Calculated properties

[G0W0 with the Bethe-Salpeter equation (from r2SCAN)] Hf2SnO5 [C2/c] (remark: estimated for the indirect exciton, with the direct one at 3.66 eV): calculated Eg^opt (G0W0+BSE) = 3.47 eV
[HISS] LaHfIr2 [P4/mmm, #123]: calculated band gap = 0.00 eV
[r2SCAN] Mo15Se19 [R-3c, #167]: elastic shear modulus = 17.5 GPa, Young's modulus E = 44.9 GPa, Poisson's ratio (μ) = 0.29, crystallographic density Dx = 6.14 g/cm3, bulk modulus B = 34.0 GPa
[r2SCAN+U] Sr4MnF10 [I4/m]: Weiss temperature = -0.26 K
[r2SCAN+rVV10] ZrTe6Cl6 [Pbcm, #57]: electron effective mass me* along the c direction = 0.69 mₑ, electron effective mass along a = 3.7 mₑ, conduction-band effective mass along b = 6.1 mₑ
[r2SCAN+U+rVV10] MnRuO3(SO4) [P-3, #147]: net magnetization = 0.20 μB per atom
[r2SCAN] CoPdSe4 [P2_1/c, #14]: ΔHf = -0.29 eV per atom
[r2SCAN+U] LaV(PO4)2 [C2, #5]: electron effective mass along a = 40 mₑ